First-principles data

Task: estimate the r²SCAN with HSE06 band edges result for La vacancy in BaLa2In2O7 [P42/mnm].
Answer: number of unpaired spins in charge state +1 0.00, number of unpaired spins in charge state 0 1, number of unpaired spins in charge state -1 0.00, number of unpaired spins in charge state -2 1 and number of unpaired spins in charge state -3 0.00

Task: estimate the HSE06 hybrid DFT result for C8H5Cl2NO2S4 [P-1].
Answer: calculated Eg 2.97 eV

Task: estimate the r2SCAN meta-GGA result for Cs2Au4Cd5 [Fmmm].
Answer: magnetic moment per atom 0.00 μB per atom

Task: estimate the r²SCAN+rVV10 and r²SCAN result for C12H6N2O4Pb [Pmn2_1].
Answer: maximum thickness-shear-mode (TSM) coupling coefficient k² 2.2 %, largest effective transverse piezoelectric coefficient of a clamped film 0.44 C/m² and highest piezoelectric harvester figure of merit 3.4 GPa

Task: estimate the HSE06 hybrid DFT result for AlB2PAs2 [Imm2] (+2.4% uniaxial strain along [010]).
Answer: mean atomic volume 15.9 Å³/atom

Q: What does r²SCAN+rVV10 give for ZrTe4Cl6 [P-1]?
A: The mean atomic volume is 32.0 Å³/atom.

Task: estimate the r²SCAN+rVV10 shifted to the HSE06 gap result for Ag2CdP2S6 [C2/c].
Answer: zero-frequency electronic refractive index 2.49, high-frequency dielectric constant 6.20, real part of the complex refractive index at 589 nm 2.63, double refraction at long wavelengths 0.281, birefringence Δn at 589 nm 0.331 and Abbe's number 14

Q: What does r²SCAN+rVV10 shifted to the HSE06 gap give for CsNbOBr4 [C2]?
A: The refractive index along the b axis at 589 nm is 2.01, the refractive index at 589 nm nearly normal to the ab plane is 2.27 and the index of refraction at 589 nm along a principal axis tilted 3° from a is 2.40.

Task: estimate the RPBE result for Hf5TaOs4 [P4/mmm] (compare: mixture).
Answer: RPBE equilibrium volume 18.20 Å³/atom and formation energy computed using the RPBE functional -0.497 eV atom⁻¹

Q: What does PET-OMat-S (machine-learned potential) give for Au5AsS4 [P-1] (remark: doubtful: it relaxed to a cell whose proportions differ from the given one's by over 8%)?
A: The softest optical mode frequency at q = 0 (negative if unstable) is -62.53 cm^-1.

Q: What does r2SCAN meta-GGA give for Ca3Pd3Zn2 [Cmcm]?
A: The 4d orbital population per Pd atom (occupied states) is 9.7, the mean energy of the filled palladium 4d states measured from the Fermi level is -2.96 eV, the 3d orbital population per Zn atom (occupied states) is 10 and the mean energy of the filled zinc 3d states measured from the Fermi level is -7.31 eV.

Task: estimate the r²SCAN+SOC result for ZrTaFe2 [Fm-3m].
Answer: Fe orbital moment for magnetization along the c axis 0.035 Bohr magnetons and Fe orbital magnetic moment (spin quantization axis along a) 0.029 Bohr magnetons

Q: What does r²SCAN+rVV10 give for C24H16Br4Cu2FeN8 [P-1]?
A: The conduction-band effective mass is 6.50 m₀.

Q: What does r²SCAN+SOC give for BaNi6As2 [P4/mmm]?
A: The spin magnetization μ₀M is 0.17 T.

Task: estimate the r2SCAN meta-GGA result for Hf2MoIr [P4/mmm].
Answer: abs(CQ) for Mo 4.94 MHz and highest Mo NQR frequency 1.48 MHz

Task: estimate the r2SCAN meta-GGA result for ZrRuIrGa [F-43m] (temp. 600 K).
Answer: upper cut-off frequency enclosing 50% of the integrated spectral thermal conductivity κ(ω) for 100 nm grains 92 cm^-1 and upper cut-off frequency enclosing 90% of the integrated spectral thermal conductivity κ(ω) for 100 nm grains 174 cm^-1

Task: estimate the r2SCAN meta-GGA result for LaMg9Ni3 [C2/m].
Answer: interband imaginary permittivity ε″ at 0.5 eV 130, interband imaginary permittivity ε″ at 0.75 eV 63, interband imaginary permittivity ε″ at 1 eV 34, interband imaginary permittivity ε″ at 1.25 eV 23, interband imaginary permittivity ε″ at 1.5 eV 21 and interband imaginary permittivity ε″ at 2 eV 21

Task: estimate the r²SCAN+U shifted to the HSE06 gap result for BiCo3O8 [C2/m].
Answer: calculated absorption onset relative to the band gap 0.10 eV, direct absorption edge (α = 10 μm⁻¹) 2.71 eV, linear absorption coefficient (direct transitions, 589 nm) 0.00 per μm and ideal solar cell efficiency for a 0.5 μm thick absorber with direct absorption only 12.9 %

Q: What does r2SCAN meta-GGA give for CoCu2Al8 [C2/m]?
A: The position of the reflectivity dip is 550 nm and the minimum reflectance of the dip is 64 %.

Q: What does r²SCAN+rVV10 give for Rb2GaSb2 [Pnma]?
A: The formation energy relative to the convex hull is 0.0 meV atom⁻¹, the energy of cohesion is 2.59 eV atom⁻¹, the mass density is 4.22 g/cm³ and the formation energy E_f calculated with spin–orbit coupling (SOC) is -0.538 eV atom⁻¹.

Q: What does r²SCAN+rVV10 give for Cs4KH3F2 [Immm]?
A: The heat of formation is -1.33 eV atom⁻¹.

Q: What does r2SCAN meta-GGA give for CaPd5 [P6/mmm]?
A: The first-neighbor distance r(Pd–Pd) is 2.65 Å and the shortest Ca–Pd distance is 3.06 Å.

Task: estimate the r²SCAN+rVV10 with HSE06 band edges result for an O atom occupying a Cl lattice site in AlICl6 [P2_1] (at (0.19, 0.81, 0.95), Wyckoff 2a).
Answer: no-phonon line energy for electron trapping by the defect in charge state 0 1.28 eV, reorganisation energy λ for electron capture by a centre of charge 0 0.84 eV, average vibrational quantum for electron capture by a centre of charge 0 47 meV and classical NMP barrier (e⁻ capture, initial charge state 0) 0.06 eV

Q: What does r²SCAN with HSE06 band edges give for an O-site vacancy in Ba3Al(BO3)3 [R-3] (Wyckoff position 18f (0.04, 0.14, 0.38))?
A: The number of unpaired spins in charge state +2 is 0.00, the number of unpaired spins in charge state 0 is 0.00, the number of unpaired spins in charge state -1 is 1 and the number of unpaired spins in charge state -2 is 0.00.